Calculated properties

- RuB2 (Pmmn): r²SCAN per-axis rms displacement of Ru atoms from equilibrium at 298 K 0.048 Å, per-axis rms displacement of B atoms from equilibrium at 298 K 0.061 Å